DFT results

[HSE06] MgMnO3 (space group No. 148): unit cell volume (hexagonal axes, 30 atoms) = 287.4 Å³
[HSE06] InAu2Sb (space group P1): unit cell volume = 87.76 Å³, number of formula units Z = 1, volume per atom = 21.94 Å³